DFT results

Cu2PdGeO5 (P2/m); r2SCAN; volume of the conventional unit cell (36 atoms) 383.4 Å³
Zr3MoSi2 (Fmm2); PBEsol; volume of the conventional unit cell (24 atoms) 417.9 Å³; volume per atom 17.41 Å³